Within r²SCAN+rVV10, NaMgP (P4/nmm) is found to have a Fröhlich αh of 2.32, a Fröhlich polaron binding energy for holes of 70.1 meV, a ⟨ħω_LO⟩ of 29 meV and a total (electronic + ionic) dielectric constant used for polaron modeling of 15.3.